triple perovskite barium nickel niobate was studied in r2SCAN+U, where its mean linear CTE at 300 K equals 10.1 ×10⁻⁶ K⁻¹, its mean coefficient of linear thermal expansion from 300 to 1000 K equals 11.2 ×10⁻⁶ K⁻¹, its mean linear CTE at 300 K (full QHA) equals 10.7 ×10⁻⁶ K⁻¹, its mean Gruneisen coefficient γ(300 K) equals 1.78, its thermal pressure coefficient γ_V at 300 K equals 4.4 MPa/K and its zero-point volume expansion equals 0.65 % of volume.
CsHoCdTe3 (space group Cmcm) was studied in r2SCAN+rVV10, where its elastic stiffness constant C44 equals 9.2 GPa, its elastic stiffness constant C55 equals 18.5 GPa and its elastic stiffness constant C66 equals 14.9 GPa.